Computed values

Ac1 Li2 Na1 P2 (P-3m1, no. 164)
functional: hybrid DFT (HSE06)
unit cell volume (Z = 1): 120.6 Å³

AgPN2 (I-42d)
functional: DFT (LDA)
unit cell volume (16 atoms): 170.6 Å³

Cs1 K1 O1 S2 Si1 (P-1, no. 2)
functional: r²SCAN+rVV10
unit cell volume (12 atoms): 316.6 Å³

H4 La3 N3 Sr2 (I4/mmm, no. 139)
functional: DFT (r2SCAN)
unit cell volume: 404.4 Å³
number of formula units Z: 2

Mg1 O6 Si2 Zn1 (Pmc21, no. 26)
functional: DFT-PBE
unit cell volume: 169.6 Å³
number of formula units Z: 2

Ca1 Cu2 La1 Si3 Sr1 Zn1 (C2/m, no. 12)
functional: DFT (r2SCAN)
unit cell volume: 779.0 Å³
number of atoms in the cell: 36

Hf2ZrS3Se3 (P3m1)
functional: rVV10
unit cell volume: 219.0 Å³
number of formula units Z: 1

La2NiSi3 (P-6m2)
functional: SevenNet-l3i5 (machine-learned potential)
unit cell volume: 126.4 Å³
number of formula units Z: 1

Ba8ZrNb19O36 (P4/mmm)
functional: DFT (r2SCAN)
unit cell volume (Z = 1): 860.2 Å³
volume per atom: 13.44 Å³

Se2 Zr1 (P63mc, no. 186)
functional: HSE06+D3
unit cell volume: 158.0 Å³
number of formula units Z: 2

O6 Ra2 Sb1 Y1 (Fm-3m, no. 225)
functional: DFT (r2SCAN)
unit cell volume: 618.8 Å³
number of formula units Z: 4

Ca2 Na2 O5 Th1 (C2/m, no. 12)
functional: DFT (r2SCAN)
unit cell volume: 574.8 Å³
number of formula units Z: 4